Calculated properties

[r²SCAN] Ag₃Al₂Sr (Pnma): shortest Ag–Al distance = 2.62 Å, shortest Sr–Ag distance = 3.27 Å
[r²SCAN] CaY₂Zn₂ (P4/mbm): Zn–Zn nearest-neighbor distance = 2.98 Å, shortest Y–Zn distance = 3.09 Å, shortest Ca–Zn distance = 3.24 Å
[r²SCAN] CoGa₄Rh₂Y (R3̄m): shortest Co–Ga distance = 2.49 Å, shortest Rh–Ga distance = 2.51 Å, shortest Y–Ga distance = 2.97 Å
[r²SCAN] CaNi₄Si₂ (I4/mcm): Ni–Ni nearest-neighbor distance = 2.33 Å, shortest Ni–Si distance = 2.38 Å, shortest Ca–Ni distance = 2.84 Å
[r²SCAN+rVV10] As₃BrHg₂ (C2/c): As–As nearest-neighbor distance = 2.43 Å, shortest Hg–As distance = 2.54 Å, shortest Hg–Br distance = 3.15 Å
[r²SCAN] CuF₆Fr₂K (Fm3̄m): shortest Cu–F distance = 1.91 Å, shortest K–F distance = 2.62 Å, shortest Fr–F distance = 3.22 Å
[r²SCAN] LaMnSbO (P4/nmm): shortest La–O distance = 2.41 Å, shortest Mn–Sb distance = 2.73 Å
[r²SCAN] Au₂Mg₃Y (Pmc2₁): shortest Mg–Au distance = 2.68 Å, shortest Y–Au distance = 2.97 Å
[r²SCAN] Y2IrAu (Fm-3m): shortest Y–Au distance = 3.03 Å, shortest Y–Ir distance = 3.03 Å
[r²SCAN] F₂K₉O₃₂Si₁₂Sm₃ (P1̄): shortest Si–O distance = 1.58 Å, shortest Sm–O distance = 2.28 Å, shortest K–F distance = 2.57 Å, shortest K–O distance = 2.73 Å
[r²SCAN] DyCu4Al8 (I4/mmm): shortest Cu–Al distance = 2.54 Å, Al–Al nearest-neighbor distance = 2.65 Å, shortest Dy–Al distance = 3.04 Å
[r²SCAN] Mg2Ge2As3P (C2): shortest Ge–P distance = 2.34 Å, shortest Ge–As distance = 2.43 Å, shortest Mg–P distance = 2.55 Å
[r²SCAN] HfPt (Pnma): shortest Hf–Pt distance = 2.74 Å
[r²SCAN+rVV10] SbTe₂ (P3̄m1): shortest Sb–Te distance = 3.02 Å
[r²SCAN] Au₄CuGa₂ (R3̄m): shortest Au–Ga distance = 2.60 Å, shortest Cu–Au distance = 2.70 Å
[r²SCAN] BeGe₂O₇Sr₂ (P4̄2₁m): shortest Be–O distance = 1.67 Å, shortest Ge–O distance = 1.72 Å, shortest Sr–O distance = 2.46 Å
[r²SCAN] NbO₄S₃Sm₃ (Pna2₁): shortest Nb–O distance = 1.90 Å, shortest Sm–O distance = 2.30 Å, shortest Nb–S distance = 2.61 Å, shortest Sm–S distance = 2.79 Å
[r²SCAN+rVV10] brucite (MDH): shortest O–H distance = 0.96 Å, shortest Mg–O distance = 2.09 Å
[r²SCAN+rVV10] vacancy-ordered double perovskite caesium hexachloroplatinate (Fm3̄m): shortest Pt–Cl distance = 2.34 Å, shortest Cs–Cl distance = 3.59 Å
[r²SCAN+U] Li3Co3FeO8 (C2/m): shortest Co–O distance = 1.89 Å, shortest Fe–O distance = 1.89 Å, shortest Li–O distance = 2.07 Å
[r²SCAN] In5Bi (R32): In–In nearest-neighbor distance = 3.28 Å, shortest In–Bi distance = 3.36 Å
[r²SCAN+U] Cl₄F₂NpRb₂ (C2/m): shortest Np–F distance = 2.10 Å, shortest Np–Cl distance = 2.66 Å, shortest Rb–F distance = 2.86 Å
[r²SCAN] Na₂O₆Rh₂Zr (C2/m): shortest Rh–O distance = 2.06 Å, shortest Zr–O distance = 2.10 Å, shortest Na–O distance = 2.33 Å
[r²SCAN+rVV10] Se₆TaTl₅ (C2/m): shortest Ta–Se distance = 2.57 Å, shortest Tl–Se distance = 2.95 Å
[r²SCAN+rVV10] BrIr₂La₄ (R3̄m): shortest La–Ir distance = 2.85 Å, shortest La–Br distance = 3.38 Å
[r²SCAN] CaCu (P2₁/m): Cu–Cu nearest-neighbor distance = 2.44 Å, shortest Ca–Cu distance = 2.99 Å
[r²SCAN+U] BiIrNiO₆ (P4₂nm): shortest Ir–O distance = 1.93 Å, shortest Ni–O distance = 2.03 Å, shortest Bi–O distance = 2.12 Å
[r²SCAN] CrLa₆O₁₂ (R3̄): shortest Cr–O distance = 1.87 Å, shortest La–O distance = 2.32 Å
[r²SCAN] Al₄Fe₅Ta (P4/mmm): shortest Fe–Al distance = 2.50 Å, shortest Ta–Fe distance = 2.61 Å
[r²SCAN+rVV10] Cm(H₂PO₂)₃·H₂O (P1̄): shortest H–O distance = 0.98 Å, shortest H–P distance = 1.41 Å, shortest P–O distance = 1.51 Å, d_NN(Cm–O) = 2.38 Å
[r²SCAN] PPaRu (P6̄m2): shortest Ru–P distance = 2.40 Å, shortest Pa–Ru distance = 3.00 Å
[r²SCAN+rVV10] CuP₂Rb₅ (R3̄m): shortest Cu–P distance = 2.21 Å, shortest Rb–Cu distance = 3.43 Å, shortest Rb–P distance = 3.45 Å, Rb–Rb nearest-neighbor distance = 3.59 Å